First-principles data

Task: estimate the r2SCAN result for ZnP₃O₉ in Cc.
Answer: site-resolved magnetic moment (Zn) 0.08 μ_B

Task: estimate the r2SCAN result for LaYAgSn intermetallic in F4̄3m.
Answer: site-resolved magnetic moment (La) 0.21 μ_B, site-resolved magnetic moment (Y) 0.26 μ_B, site-resolved magnetic moment (Ag) 0.06 μ_B and site-resolved magnetic moment (Sn) -0.07 μ_B

Task: estimate the r2SCAN+rVV10 result for barium europium iodide (BaEu₂I₆) in P3̄1m.
Answer: site-resolved magnetic moment (Eu) 6.93 μ_B

Task: estimate the r2SCAN result for La5ScMg6 in Cmmm.
Answer: site-resolved magnetic moment (Sc) -0.12 μ_B